Computed values

## Sr16V12O39 [P1, No. 1]
r2SCAN+U results
unit-cell volume (67 atoms): 836.2 Å³

## AgAuSc2O4 [P-3m1, No. 164]
DFT (r2SCAN) results
cell volume V: 220.6 Å³
number of atoms in the cell: 16
volume per atom: 13.79 Å³

## CdGa2Te4 [I-42m]
HSEsol results
cell volume V: 436.2 Å³
number of formula units Z: 2

## MoTi2Al [Fm-3m, No. 225]
MS2 results
unit-cell volume: 253.1 Å³
number of atoms in the cell: 16
volume per atom: 15.82 Å³

## O3-type KCrO2
r2SCAN+U results
volume of the unit cell (hexagonal axes): 144.0 Å³
number of formula units Z: 3

## VAu4 [Fmmm, No. 69]
hybrid DFT (HSE06) results
cell volume (20 atoms): 331.9 Å³
volume per atom: 16.59 Å³

## PdSi2 [Fm-3m, No. 225]
OFR2 results
cell volume V: 191.0 Å³
number of atoms in the cell: 12
volume per atom: 15.92 Å³

## CuIrO2 [R-3m, No. 166]
DFT (r2SCAN) results
volume of the conventional unit cell (hexagonal axes, Z = 3): 146.6 Å³

## NaCl-type YTe
r2SCAN+rVV10 results
volume of the conventional unit cell: 232.0 Å³
number of atoms in the cell: 8

## Ag6IrF12 [R-3]
DFT (r2SCAN) results
unit cell volume (hexagonal axes, Z = 3): 849.9 Å³

## Re3S5Te [Cm, No. 8]
r2SCAN+D3(BJ) results
cell volume: 339.3 Å³
number of atoms in the cell: 18
volume per atom: 18.85 Å³

## Cs2NaAcI6 [R-3, No. 148]
r2SCAN+rVV10 results
cell volume (hexagonal axes): 1444 Å³
number of formula units Z: 3

## Ru3Ni [Pmmm, No. 47]
rev-vdW-DF2 results
unit-cell volume: 52.26 Å³
number of formula units Z: 1

## Ti6IrBi [Pm-3, No. 200]
hybrid DFT (HSE06) results
unit cell volume: 134.5 Å³
number of atoms in the cell: 8

## VNbO5 [P2/m, No. 10]
DFT (PBE) results
cell volume: 225.6 Å³
number of atoms in the cell: 14

## In5B2AsSb6 [R3m]
HSE03 results
unit cell volume (hexagonal axes): 1226 Å³
number of formula units Z: 3